First-principles data

CaO₁₂Rh₂Sr₇ (R32, no. 155) was studied in PBEsol+U (remark: without LO-TO splitting), where its top optical phonon equals 567 cm-1.
Within HSE, Al_Si–Va_O in sinoite (disilicon dinitride oxide) is found to have a metastable transition level above valence band (+1/0) of 2.16 eV, a metastable transition level below conduction band (+1/0) of 4.44 eV, a metastable transition level above valence band (0/-1) of 2.09 eV and a metastable transition level below conduction band (0/-1) of 4.52 eV.